First-principles data

## tetragonal Au1 In1 Mn1 Zr1 [P4mm]
PBE results
cell volume V: 76.81 Å³
number of atoms in the cell: 4
volume per atom: 19.20 Å³

## orthorhombic Au6 In1 Y1 [Pmm2]
PBE results
cell volume V (Z = 1): 156.3 Å³

## hexagonal ordered Ta0.25Nb0.75S2 [P-6m2]
GFN1-xTB (tight binding) results
remark: doubtful: it relaxed to a cell whose proportions differ from the given one's by over 8%
cell volume V (12 atoms): 196.5 Å³

## monoclinic Br4 C1 [C2/c]
PET-OMat-S+D3(BJ) (machine-learned potential) results
cell volume V (20 atoms): 599.2 Å³
volume per atom: 29.96 Å³

## Ga8P4AsNSb2 [Cm]
PET-OMat-S (machine-learned potential) results
cell volume V (Z = 2): 702.4 Å³

## tetragonal Au5 Cu4 Ni1 [P4/mmm]
r2SCAN results
cell volume V: 144.0 Å³
number of atoms in the cell: 10

## cubic Ga1 In3 N4 [P-43m]
PBE+D3 results
cell volume V: 120.1 Å³
number of formula units Z: 1

## CuSnTe2 [R-3m]
WC results
cell volume V (hexagonal axes, Z = 3): 300.3 Å³

## tetragonal Bi1 O8 V1 Y2 [I-4m2]
PBEsol results
cell volume V: 344.1 Å³
number of formula units Z: 2

## hexagonal B1 Ga1 Ni3 [P63/mmc]
r2SCAN results
cell volume V (10 atoms): 103.6 Å³

## orthorhombic Hf1 Mo1 Si1 [Pnma]
PET-MAD-S 1.6 (machine-learned potential) results
cell volume V: 197.6 Å³
number of atoms in the cell: 12

## anti-PbCl2-type Cs2Se
r2SCAN results
cell volume V: 537.8 Å³
number of formula units Z: 4

## monoclinic C1 Si1 [Pm]
GFN1-xTB (tight binding) results
cell volume V (Z = 6): 140.0 Å³

## Ga2AlSb3 [I-4m2]
PBEsol results
cell volume V: 346.1 Å³
number of formula units Z: 2

## hexagonal Fe1 Pb1 [P6/mmm]
HISS results
cell volume V (Z = 3): 130.2 Å³

## triclinic ordered Hf1.5Zr0.5O2STe [P1]
MACE-MPA-0 (machine-learned potential) results
cell volume V: 201.3 Å³
number of atoms in the cell: 12
volume per atom: 16.78 Å³